Computed values

Compound	Space group	Functional	Result
Mg2HfCrC2N2	P63/mmc	r²SCAN	cell volume per atom 11 Å³ per atom
SrTeO₃	P2₁/c	r²SCAN	C46 -2.8 GPa